{"compound": "cubic V6WSi", "space_group": "Pm-3, No. 200", "method": "DFT (PBEsol)", "unit cell volume [Å³]": 105.7, "number of formula units Z": 1}
{"compound": "trigonal PtSi3", "space_group": "P-3m1, No. 164", "method": "DFT (r2SCAN)", "unit cell volume [Å³]": 1267, "number of formula units Z": 18}
{"compound": "hexagonal CoCN2", "space_group": "P6_3/mmc, No. 194", "method": "DFT (r2SCAN)", "unit cell volume [Å³]": 70.73, "number of atoms in the cell": 8, "volume per atom [Å³]": 8.842}
{"compound": "orthorhombic Au2HgSiS2Se2", "space_group": "Fmm2, No. 42", "method": "r²SCAN+D3(BJ)", "unit cell volume (Z = 4) [Å³]": 746.4, "volume per atom [Å³]": 23.33}
{"compound": "rhombohedral Ca3CdCrO6", "space_group": "R-3c, No. 167", "method": "PBE+U", "unit cell volume (hexagonal axes) [Å³]": 836.2, "number of atoms in the cell": 66}
{"compound": "monoclinic BaGeAs2O8", "space_group": "C2/m, No. 12", "method": "SevenNet-l3i5 (machine-learned potential)", "unit cell volume (24 atoms) [Å³]": 355.6, "volume per atom [Å³]": 14.82}
{"compound": "hexagonal MgTi5Ga3", "space_group": "P6_3/mcm, No. 193", "method": "DFT (r2SCAN)", "unit cell volume [Å³]": 291.8, "number of formula units Z": 2}
{"compound": "hexagonal BaCaGe", "space_group": "P6_3/mmc, No. 194", "method": "DFT (PBE)", "unit cell volume (6 atoms) [Å³]": 196.7}
{"compound": "trigonal InGa3P3Sb", "space_group": "P3m1, No. 156", "method": "DFT (r2SCAN)", "unit cell volume [Å³]": 189.4, "number of atoms in the cell": 8, "volume per atom [Å³]": 23.68}
{"compound": "orthorhombic MgBe2O3", "space_group": "Cmc2_1, No. 36", "method": "hybrid DFT (HSE06)", "unit cell volume (24 atoms) [Å³]": 195.1}
{"compound": "trigonal CdC2Br2", "space_group": "P-3m1, No. 164", "method": "vdW-DF-cx", "unit cell volume [Å³]": 333.9, "number of atoms in the cell": 15}
{"compound": "Pt2GeS6", "space_group": "P-31m", "method": "HSE06+D3", "unit cell volume [Å³]": 162.9, "number of atoms in the cell": 9, "volume per atom [Å³]": 18.10}